Computed values

PBEsol+DMFT gives the Rh-Co compound Rh4Co (C2/m) an electronic heat capacity coefficient γ of 34.875 mJ/(mol K²).
PBEsol+DMFT gives titanium diboride (TiB2) (P6/mmm) (constrained to the InB2 lattice) an electronic heat capacity coefficient γ of 1.260 mJ/(mol K²). In the lab, unstrained TiB2 (phase not stated) shows a Sommerfeld coefficient of 1.401 mJ/(mol K²) (traces of a second phase).
DFT-r2SCAN gives ordered ScIn0.5Ga0.5 (P4/mmm) an energy above hull of 28 meV/atom, a cohesive energy of 3.92 eV/atom, a states at Fermi level of 0.60 per eV per atom, an unenhanced Sommerfeld coefficient of 2.84 mJ/(mol K²) and a density of 5.58 g/cm³.
r²SCAN+rVV10 predicts that amorphous B42Al39Ba19 oxide (remark: a learned potential made the glass) has a vibrational entropy at 300 K of 2.02 k_B per atom and a zero-point energy of 100 meV/atom.